{"compound": "Zn2NCl", "space_group": "Pna21", "method": "r²SCAN", "electron effective mass along the b axis [mₑ]": 0.28, "me* along c [mₑ]": 0.29, "conduction-band effective mass along a [mₑ]": 0.31}